Simulation summary

Compound, Space group, System, Theory, Remark, Result
Al4GeO8, No. 12, at T = 600 K, r²SCAN, -, phononic part of the thermal conductivity for heat flow along the crystallographic a axis 7.5 W/(m·K); lattice thermal conductivity along the b axis 19 W/(m·K); lattice thermal conductivity along [001] 9.0 W/(m·K)
monoclinic Nb6C5, No. 12, at T = 600 K, r²SCAN, "metallic, and in good metals electrons carry most of the heat; by r2SCAN, their part is 21 W/(m K) at 300 K; the lattice part leaves out scattering by electrons, so may be too high", phonon thermal conductivity 22 W/(m·K); isotope-pure lattice thermal conductivity (LTC) 23 W/(m·K); lattice thermal conductivity at a crystallite size of 100 nm 14 W/(m·K); lattice heat diffusivity 7.2 mm²/s; C_V 3.11 MJ/(m³ K); heat-capacity-weighted relative anharmonic linewidth (% of phonon frequency) 0.46
Ag2MgP2S6, C2/c, at 300 K, r²SCAN+rVV10, -, phononic part of the thermal conductivity for heat flow along the crystallographic a axis 2.1 W/(m·K); lattice thermal conductivity along the b axis 1.8 W/(m·K); lattice thermal conductivity along [001] 0.61 W/(m·K)
WHgO4, No. 15, at T = 300 K, r²SCAN, -, phononic part of the thermal conductivity for heat flow along the crystallographic a axis 4.4 W/(m·K); lattice thermal conductivity along the b axis 1.6 W/(m·K); lattice thermal conductivity along [001] 3.7 W/(m·K)
AlGaZn3Se6, No. 146, at T = 600 K, r²SCAN, -, phononic part of the thermal conductivity for heat flow along the crystallographic a axis 2.9 W/(m·K); lattice thermal conductivity along the b axis 2.9 W/(m·K); lattice thermal conductivity along [001] 3.3 W/(m·K)
ordered Sn0.875Ge0.125O2, No. 71, at T = 600 K, r²SCAN, -, phononic part of the thermal conductivity for heat flow along the crystallographic a axis 12 W/(m·K); lattice thermal conductivity along the b axis 11 W/(m·K); lattice thermal conductivity along [001] 14 W/(m·K)
VCaP2O7, No. 2, at T = 300 K, r²SCAN+U, -, phononic part of the thermal conductivity for heat flow along the crystallographic a axis 2.4 W/(m·K); lattice thermal conductivity along the b axis 3.5 W/(m·K); lattice thermal conductivity along [001] 2.9 W/(m·K)
Mo2O5, No. 59, at T = 600 K, r²SCAN+U+rVV10, -, phononic part of the thermal conductivity for heat flow along the crystallographic a axis 6.8 W/(m·K); lattice thermal conductivity along the b axis 4.6 W/(m·K); lattice thermal conductivity along [001] 4.8 W/(m·K)